{"formula": "CaAl2P2", "sg": "P63/mmc", "case": "at 600 kelvin", "xc": "r2SCAN", "lattice component of thermal conductivity (κl) [W/mK]": 7.5, "isotopically pure lattice thermal conductivity [W/mK]": 7.6, "lattice thermal conductivity κL for 100 nm grains [W/mK]": 5.8, "lattice thermal diffusivity [mm²/s]": 4.0, "constant-volume heat capacity [MJ/(m³ K)]": 1.87, "Cv-weighted anharmonic phonon linewidth as % of frequency": 1.6}
{"formula": "YCuS2", "sg": "Pnma", "case": "at 300 kelvin", "xc": "r2SCAN", "κL along a [W/mK]": 1.8, "lattice thermal conductivity κl in the b direction [W/mK]": 2.0, "phonon thermal conductivity parallel to c [W/mK]": 1.5}
{"formula": "calcite-type CdCO3", "case": "at 600 kelvin", "xc": "r2SCAN", "κL along a [W/mK]": 2.3, "lattice thermal conductivity κl in the b direction [W/mK]": 2.3, "phonon thermal conductivity parallel to c [W/mK]": 2.0}
{"formula": "ordered Sr0.5Ca0.5O", "sg": "R-3m", "case": "at 600 kelvin", "xc": "r2SCAN", "κL along a [W/mK]": 4.0, "lattice thermal conductivity κl in the b direction [W/mK]": 4.0, "phonon thermal conductivity parallel to c [W/mK]": 4.0}